GGA-PBEsol gives Hf2La2O7 (C2/m) a zero-frequency electronic refractive index (directional average) of 1.934.